First-principles data

With r²SCAN+rVV10, we obtain for CsLi3I4 (Pm) an energy above the convex hull of 6 meV per atom, an E_coh of 2.90 eV/atom, a density ρ of 3.83 g cm⁻³ and a formation enthalpy with spin-orbit coupling of -1.454 eV/atom.
With r²SCAN, we obtain for CrO₁₂W₃ (P1) an energy above the convex hull of 60 meV per atom, an E_coh of 5.94 eV/atom, a density ρ of 6.45 g cm⁻³ and a formation enthalpy with spin-orbit coupling of -2.083 eV/atom.
Calculations on Au₂O₄Sc (C2/c) with r²SCAN yield an energy above the convex hull of 131 meV per atom, an E_coh of 4.52 eV/atom, a density ρ of 10.05 g cm⁻³ and a formation enthalpy with spin-orbit coupling of -1.362 eV/atom.
Calculations on Ga₂K₂O₉P₂ (P-1) with r²SCAN yield an energy above the convex hull of 25 meV per atom, an E_coh of 4.99 eV/atom and a density ρ of 3.16 g cm⁻³.
Calculations on (C₆H₄S₄)(C₆O₂I₄) (P-1) with r²SCAN+rVV10 yield an energy above the convex hull of 385 meV per atom, an E_coh of 4.69 eV/atom, a density ρ of 3.12 g cm⁻³ and a formation enthalpy with spin-orbit coupling of 0.141 eV/atom.
With r²SCAN+U, we obtain for AgCo2F6 (P-1) an energy above the convex hull of 38 meV per atom and a density ρ of 4.91 g cm⁻³.
Calculations on Mn₂O₈P₂Sr (R-3) with r²SCAN+U yield an energy above the convex hull of 36 meV per atom and a density ρ of 4.21 g cm⁻³.
With r²SCAN+rVV10, we obtain for C16H12FeO2Se (P-1) an energy above the convex hull of 271 meV per atom, an E_coh of 5.18 eV/atom and a density ρ of 1.80 g cm⁻³.